Compound, Symmetry, Method, Result
TiTaRu2, P4/mmm, PBE, cell volume (4 atoms) 61.05 Å³
intermetallic RuGa3, No. 136, PET-OMAD-S (machine-learned potential), cell volume (16 atoms) 277.2 Å³
In, P6/mmm, PBE+D3, cell volume 80.00 Å³; number of atoms in the cell 3
LiBC7, Pnma, r2SCAN, cell volume (Z = 4) 328.7 Å³
intermetallic CaIrAl3Ga3, No. 99, PBEsol, cell volume (8 atoms) 150.6 Å³
intermetallic CuHg3Al8, No. 221, r2SCAN, cell volume (12 atoms) 225.6 Å³
strontium scandium chromium oxide (Sr3ScCrO6), No. 167, r2SCAN, cell volume (hexagonal axes) 887.7 Å³; number of atoms in the cell 66
Al4AsGaP4, No. 44, r2SCAN, cell volume 418.9 Å³; number of formula units Z 2